## tetragonal K2YbMgBi2 in P-4m2, at a temperature of 300 K
r²SCAN+rVV10 results
frequency at 50% cumulative lattice thermal conductivity: 24 cm⁻¹
frequency at 90% cumulative lattice thermal conductivity: 56 cm⁻¹

## ZrAsO4 in Cm
r2SCAN meta-GGA results
remark: signs depend on the cell's orientation
electronic part of the linear electro-optic coefficient r33: -2.38 pm/V
electronic part of the linear electro-optic coefficient r11: 0.69 pm/V
electronic part of the linear electro-optic coefficient r31: -0.65 pm/V
electronic part of the linear electro-optic coefficient r53: -0.58 pm/V
electronic part of the linear electro-optic coefficient r13: -0.28 pm/V
electronic part of the linear electro-optic coefficient r62: -0.12 pm/V

## BaMg2P2(0001) [P-3m1]/hafnium disulfide (0001) [P-3m1] junction
r²SCAN+rVV10 with HSE06 band edges results
valence-band offset (BaMg2P2 minus HfS2): 1.42 eV
conduction-band offset (BaMg2P2 minus HfS2): 1.33 eV

## orthorhombic CsLuGeO4 in Pna21
r²SCANh results
computed E_g: 5.08 eV